| formula | space group | system | functional | calculated energy gap [eV] |
|---|---|---|---|---|
| GeSi5N8 | F-43m | +1.6% uniaxial strain along [111], other dimensions held | DFT-HSE06 | 4.7 |